When a (11-1)-oriented surface of In2Cr2O7 [Cc, monoclinic] is calculated with r²SCAN (remark: may be polar), the E_surf is 1.08 J m⁻².